Computed values

When BaCuO2 (space group P4/nmm, No. 129) is calculated with SevenNet-l3i5 (machine-learned potential), the volume of the unit cell (8 atoms) is 122.1 Å³ and the volume per atom is 15.26 Å³.

We ran r2SCAN meta-GGA on Ba2Cd3Sn (space group Fmmm, No. 69) and found that its unit cell volume (Z = 8) is 1595 Å³ and its volume per atom is 33.23 Å³.

When InPSSe3 (space group P1) is calculated with r²SCAN-L, the conventional cell volume is 166.6 Å³ and the number of formula units Z is 1.

We ran DFT (PBE) on Li2CuP (space group Fm-3m, No. 225) and found that its cell volume is 202.9 Å³ and its number of atoms in the cell is 16.

When TlI (space group Cmcm, No. 63) is calculated with DFT-LDA, the cell volume V (Z = 4) is 276.5 Å³ and the volume per atom is 34.56 Å³.

When Pt3Au6Zn2Hg (space group Cmm2) is calculated with BEEF-vdW, the conventional cell volume is 422.7 Å³, the number of atoms in the cell is 24 and the volume per atom is 17.61 Å³.

When TiS2 (space group P63/mmc, No. 194) is calculated with DFT-LDA, the unit cell volume is 105.7 Å³ and the number of atoms in the cell is 6.

We ran PET-OMAD-S (machine-learned potential) on W4Ru (space group I4/m, No. 87) and found that its unit cell volume (10 atoms) is 153.3 Å³ and its volume per atom is 15.33 Å³.

When YRuAsO (space group P4/nmm, No. 129) is calculated with DFT (PBEsol), the cell volume (8 atoms) is 126.9 Å³ and the volume per atom is 15.86 Å³.

When BaMgSe2 (space group P63/mmc) is calculated with SG4, the unit cell volume is 211.9 Å³ and the number of atoms in the cell is 8.

We ran r²SCAN+rVV10 on stannite Cu2CdSiTe4 and found that its unit cell volume (16 atoms) is 441.4 Å³.

When HgZn3S3Se (space group R3m, No. 160) is calculated with SOGGA, the unit cell volume (hexagonal axes) is 508.6 Å³, the number of formula units Z is 3 and the volume per atom is 21.19 Å³.

We ran r²SCAN+U on ScTi3O6 (space group C2, No. 5) and found that its volume of the unit cell (Z = 4) is 460.4 Å³.

When HfPdNi (space group I4mm, No. 107) is calculated with DFT (PBEsol), the unit cell volume (6 atoms) is 90.70 Å³ and the volume per atom is 15.12 Å³.

We ran r2SCAN meta-GGA on LaPd3Pt2 (space group Imm2, No. 44) and found that its unit cell volume (Z = 2) is 217.4 Å³.

When CuHgInTe3 (space group Cm, No. 8) is calculated with DFT (PBEsol), the conventional cell volume (12 atoms) is 373.5 Å³.

When ScNi2 (space group Fd-3m) is calculated with SevenNet-0 (machine-learned potential), the unit cell volume is 328.2 Å³, the number of atoms in the cell is 24 and the volume per atom is 13.67 Å³.

We ran r2SCAN meta-GGA on WZrC2 (space group R-3m, No. 166) and found that its unit cell volume (hexagonal axes, Z = 3) is 137.9 Å³.

When Li2RhGaO4 (space group P-3m1, No. 164) is calculated with DFT (PBEsol), the unit-cell volume (Z = 1) is 89.75 Å³.

We ran Stillinger-Weber (force field) on Zn2Hg2Se3Te (space group Pm, No. 6) and found that its unit-cell volume is 212.5 Å³ and its number of formula units Z is 1.

When RhCu2In (space group P4/mmm, No. 123) is calculated with MACE-MPA-0 (machine-learned potential), the volume of the unit cell (4 atoms) is 58.83 Å³.

We ran r²SCAN+rVV10 on Mo4Se2TeS5 (space group Cm, No. 8) and found that its conventional cell volume is 492.8 Å³ and its number of formula units Z is 2.

When TlF (space group Fm-3m, No. 225) is calculated with rev-vdW-DF2, the unit cell volume (Z = 4) is 175.8 Å³.

When La2FeO4 (space group I4/mmm, No. 139) is calculated with SevenNet-l3i5 (machine-learned potential), the unit cell volume is 202.5 Å³ and the number of atoms in the cell is 14.